Calculated properties

formula; space group; theory; result
SrNiN3; C2/m, monoclinic; DFT-r2SCAN; "bulk modulus divided by modulus of rigidity 3.10; longitudinal sound velocity vL 4.16 km/s; vt 1.98 km/s; vm 2.22 km/s; Debye temperature 258 K; minimum lattice thermal conductivity 0.68 W/m·K"
Y2OS2; P21/c, monoclinic; DFT-r2SCAN; static relative permittivity 17